First-principles data

1. BiZnO2F (#99): r²SCAN theoretical band-gap energy 1.54 eV
2. monoclinic ZnAs2, free carriers (electrons): HSE06 + SOC thermopower at 300 K for a doping level of 1e+18 cm⁻³ -281 μV K⁻¹, thermopower at 300 K for a doping level of 1e+19 cm⁻³ -114 μV K⁻¹, thermopower at 300 K for a doping level of 1e+20 cm⁻³ -74 μV K⁻¹, thermopower at 300 K for a doping level of 1e+21 cm⁻³ -36 μV K⁻¹
3. NbRh3Sn2 (#74): r²SCAN interband contribution to ε_2 at 3 eV 19, interband contribution to ε_2 at 5 eV 9.8
4. YScIn2N4 (#139), at a pressure of 4 GPa: PET-OMat-S+D3(BJ) (machine-learned potential) frequency of the lowest Γ-point optical mode (negative values denote imaginary frequencies) 102.0 1/cm
5. Y6Fe2Cu (#71): r²SCAN 4d-projected electron count per Y site in the occupied bands 2.1, centroid of the occupied Y 4d PDOS (E_F = 0) -1.32 eV, 3d-projected electron count per Fe site in the occupied bands 6.8, centroid of the occupied Fe 3d PDOS (E_F = 0) -2.21 eV, 3d-projected electron count per Cu site in the occupied bands 9.7, centroid of the occupied Cu 3d PDOS (E_F = 0) -2.86 eV
6. AlV2O4(001) surface (#141), top layer a half-occupied layer of Al, then V2O4: r²SCAN work function φ 4.31 eV
7. ScSi–InP(110) interface: r²SCAN γ_int -0.0790 J/m^2
8. BaPtCd3 (#107), same cell size and shape as BaPtIn3: HSE density of electronic states g(E) within roughly 0.2 eV on either side of the Fermi level 0.453 states/eV per atom
9. Y6Ru2Cu (Immm): r²SCAN electronic DOS at the Fermi energy 0.82 per eV per atom
10. Y2S2Se(010) surface (#71), film 10.7 angstroms in thickness: HSE surface electron affinity 3.41 eV
11. Y3Ni2 (#65): r²SCAN L* (CIELAB colour) 79, color coordinate a* 3, color parameter b* 2, CIE 1976 a,b chroma 3
12. MgCdSn2P4 (#82): r²SCAN theoretical band-gap energy 1.33 eV
13. Sr3TiVO7 (#107): r2SCAN+U theoretical minimum direct energy gap 0.84 eV
14. h-BN, interstitial Zn: HSE emission bandwidth at 300 K for hole capture by a center of charge 0 0.56 eV
15. CaBeTeO5 (#15): HSE theoretical minimum direct energy gap 4.58 eV, theoretical band-gap energy (incl. SOC) 4.59 eV, theoretical smallest same-k valence-to-conduction gap with SOC 4.59 eV
16. ZrTiSi (#189): LDA E_form -0.85 eV/atom